Calculations on orthorhombic magnesium dititanate (MgTi2O5) (space group Cmc2_1) with r2SCAN yield a spontaneous polarisation of 21.4 μC/cm², a barrier height for polarisation switching, upper bound of 26.5 meV per atom, a polar well depth ΔE per atom (upper bound) of 26.5 meV per atom, an upper limit of the intrinsic coercive field of 27.8 MV/cm and a total-energy difference E(nonpolar reference) − E(polar) of 26.5 meV per atom.
Calculations on NaNdFeWO6 (space group P21) with r2SCAN+U (remark: 4f levels left out) yield a spontaneous polarisation of 16.0 μC/cm² and a barrier height for polarisation switching, upper bound of 15.2 meV per atom.